According to r²SCAN + spin-orbit coupling, PtSnS₄ (space group C2/m) has an intrinsic charge-carrier density (n_i, 900 K) of 5.3e+16 cm^-3.
At the HSE06 + spin-orbit coupling level, antiperovskite Ca3BiN (space group Pm-3m) shows an intrinsic charge-carrier density (n_i, 300 K) of 2.6e+13 cm^-3, an intrinsic charge-carrier density (n_i, 600 K) of 3.7e+16 cm^-3 and an intrinsic charge-carrier density (n_i, 900 K) of 5.8e+17 cm^-3.
At the HSE06 + spin-orbit coupling level, Ca2Mg2CuP3 (space group P63/mmc) shows an intrinsic charge-carrier density (n_i, 600 K) of 9.9e+14 cm^-3 and an intrinsic charge-carrier density (n_i, 900 K) of 7.7e+16 cm^-3.
According to HSE06 + spin-orbit coupling, ordered Mg₀.₅Hg₀.₅Se (space group Cm) has an intrinsic charge-carrier density (n_i, 900 K) of 3.8e+15 cm^-3.
At the HSE06 + spin-orbit coupling level, Y4SnTe4 (space group C2/m) shows an intrinsic charge-carrier density (n_i, 300 K) of 6.9e+19 cm^-3, an intrinsic charge-carrier density (n_i, 600 K) of 8.7e+19 cm^-3 and an intrinsic charge-carrier density (n_i, 900 K) of 1.2e+20 cm^-3.
According to r²SCAN + spin-orbit coupling, Ga₂TeSe₂ (space group Cc) has an intrinsic charge-carrier density (n_i, 900 K) of 4.8e+15 cm^-3.
According to r²SCAN + spin-orbit coupling, BaMg₅Si₃ (space group Cmcm) (remark: The undoped crystal's own electrons and holes change the coefficient by 10 μV/K or more up to 10¹⁹ per cm³ at 300 K, up to 10²⁰ at 600 K and up to 10²⁰ at 900 K, and the second set's often at heavier doping and lower temperature too. Those values, of which some even have their sign reversed, hang on the overlap, and on giving electrons and holes the same relaxation time. r2SCAN can close a real gap. HSE06 gives these bands a gap of 0.07 eV) has an intrinsic charge-carrier density (n_i, 300 K) of 1.8e+19 cm^-3, an intrinsic charge-carrier density (n_i, 600 K) of 4.9e+19 cm^-3 and an intrinsic charge-carrier density (n_i, 900 K) of 9.7e+19 cm^-3.
At the HSE06 + spin-orbit coupling level, ordered Mg₀.₅Hg₀.₅SiAs₂ (space group I4̄) shows an intrinsic charge-carrier density (n_i, 900 K) of 3.3e+15 cm^-3.